Q: What does r2SCAN give for ordered Zr<sub>0.5</sub>Ti<sub>0.5</sub>W<sub>2</sub> (F-43m, No. 216)?
A: The energy above hull is 65 meV/atom, the cohesive energy is 7.08 eV/atom, the states at Fermi level is 0.38 per eV per atom, the unenhanced Sommerfeld coefficient is 2.67 mJ/(mol K²), the density is 13.55 g/cm³ and the formation energy with spin-orbit coupling is -0.021 eV/atom.

Task: estimate the r2SCAN result for TiV<sub>3</sub>Ga<sub>2</sub>C<sub>2</sub> (P3m1, No. 156).
Answer: energy above hull 2 meV/atom, cohesive energy 5.60 eV/atom, states at Fermi level 0.44 per eV per atom, unenhanced Sommerfeld coefficient 8.24 mJ/(mol K²) and density 6.21 g/cm³

Q: What does r2SCAN give for Pd<sub>2</sub>PtZn<sub>8</sub> (C2/m, No. 12)?
A: The energy above hull is 57 meV/atom, the cohesive energy is 2.69 eV/atom, the states at Fermi level is 0.26 per eV per atom, the unenhanced Sommerfeld coefficient is 6.7 mJ/(mol K²), the density is 9.99 g/cm³ and the formation energy with spin-orbit coupling is -0.355 eV/atom.

Q: What does r2SCAN give for Y<sub>5</sub>Si<sub>2</sub>B<sub>8</sub> (P4/mbm, No. 127)?
A: The energy above hull is 0.0 meV/atom, the cohesive energy is 6.04 eV/atom, the states at Fermi level is 0.29 per eV per atom, the unenhanced Sommerfeld coefficient is 10.2 mJ/(mol K²) and the density is 4.59 g/cm³.

Task: estimate the r2SCAN result for RhZnGe (P4/nmm, No. 129).
Answer: energy above hull 121 meV/atom, cohesive energy 3.90 eV/atom, states at Fermi level 0.33 per eV per atom, unenhanced Sommerfeld coefficient 2.37 mJ/(mol K²) and density 9.02 g/cm³

Task: estimate the r²SCAN+rVV10 result for Na3CeZr2Te6 (C2/m).
Answer: energy above hull 41 meV/atom, cohesive energy 4.12 eV/atom, states at Fermi level 0.38 per eV per atom, unenhanced Sommerfeld coefficient 10.8 mJ/(mol K²), density 5.39 g/cm³ and formation energy with spin-orbit coupling -1.215 eV/atom

Q: What does r2SCAN give for ordered Hf<sub>0.5</sub>Ti<sub>0.5</sub>Zn<sub>3</sub> (P4/mmm, No. 123)?
A: The energy above hull is 27 meV/atom, the cohesive energy is 2.70 eV/atom, the states at Fermi level is 0.58 per eV per atom, the unenhanced Sommerfeld coefficient is 5.44 mJ/(mol K²), the density is 8.39 g/cm³ and the formation energy with spin-orbit coupling is -0.216 eV/atom.

Task: estimate the r2SCAN result for CrWN<sub>2</sub> (Amm2, No. 38).
Answer: energy above hull 46 meV/atom, cohesive energy 5.88 eV/atom, states at Fermi level 0.02 per eV per atom, unenhanced Sommerfeld coefficient 0.20 mJ/(mol K²), density 10.77 g/cm³ and formation energy with spin-orbit coupling -0.608 eV/atom

Q: What does r2SCAN give for Pr<sub>3</sub>Al<sub>4</sub>Si<sub>6</sub> (P-3m1, No. 164)?
A: The energy above hull is 19 meV/atom, the states at Fermi level is 0.29 per eV per atom, the unenhanced Sommerfeld coefficient is 9.0 mJ/(mol K²) and the density is 4.21 g/cm³.

Q: What does r2SCAN give for La<sub>2</sub>Ir<sub>4</sub>InSi<sub>3</sub> (P-4m2, No. 115)?
A: The energy above hull is 75 meV/atom, the cohesive energy is 6.22 eV/atom, the states at Fermi level is 0.55 per eV per atom, the unenhanced Sommerfeld coefficient is 13.0 mJ/(mol K²), the density is 11.16 g/cm³ and the formation energy with spin-orbit coupling is -0.934 eV/atom.

Task: estimate the r2SCAN result for Ga7Al (Fm-3m).
Answer: energy above hull 140 meV/atom, cohesive energy 2.79 eV/atom, states at Fermi level 0.42 per eV per atom, unenhanced Sommerfeld coefficient 7.84 mJ/(mol K²) and density 6.10 g/cm³

Task: estimate the r²SCAN+rVV10 result for Sr<sub>6</sub>Bi<sub>2</sub>NSe (P2<sub>1</sub>/c, No. 14).
Answer: energy above hull 110 meV/atom, cohesive energy 3.64 eV/atom, states at Fermi level 0.48 per eV per atom, unenhanced Sommerfeld coefficient 11.3 mJ/(mol K²), density 5.20 g/cm³ and formation energy with spin-orbit coupling -1.201 eV/atom